Simulation summary

| Formula | Space group | Case | Theory | Result |
|---|---|---|---|---|
| PdRh5Te8 | F-43m, no. 216 | - | r2SCAN meta-GGA | Rh–Te nearest-neighbor distance 2.54 angstrom; Pd–Te nearest-neighbor distance 2.60 angstrom |
| C14H16N6O2 | Cc | - | r2SCAN+rVV10 shifted to the HSE06 gap | refractive index at 589 nm at 19° to the c axis 1.76; n (E ∥ b, λ = 589 nm) 1.77; refractive index at 589 nm for light polarized at 36° to a 1.99 |
| ScCrS3 | R-3 | - | r2SCAN meta-GGA | Sc atomic magnetic moment μ(Sc) 0.04 μB; Cr atomic magnetic moment μ(Cr) 2.75 μB; S atomic magnetic moment μ(S) -0.04 μB |
| BaCa2MgO8Si2 | P-3, no. 147 | electrons in the conduction band | r2SCAN+SOC | thermopower S with 1e+18 carriers/cm³ at 900 K -530 uV/K; thermopower S with 1e+19 carriers/cm³ at 900 K -333 uV/K; thermopower S with 1e+20 carriers/cm³ at 900 K -154 uV/K; thermopower S with 1e+21 carriers/cm³ at 900 K -101 uV/K |
| Ba4Np3O12Y | C2/m, no. 12 | - | r2SCAN+U | volume per atom 16.9 Å^3/atom |
| AgBaBr5Cs2 | Cmc2_1, no. 36 | - | r2SCAN+rVV10 | mean Bader effective charge Q_B of Cs 0.84 e; mean Bader effective charge Q_B of Ag 0.44 e; mean Bader effective charge Q_B of Ba 1.55 e; mean Bader effective charge Q_B of Br -0.73 e |
| AsBa2MgP | Cmc2_1, no. 36 | - | r2SCAN+rVV10 and r2SCAN | elastic stiffness C44 23.1 GPa; elastic stiffness C55 31.2 GPa; elastic stiffness C66 28.0 GPa |
| Al0.867Ru0.133P | F-43m | random alloy | HSE06 hybrid DFT | theoretical VBM–CBM gap 0.49 eV |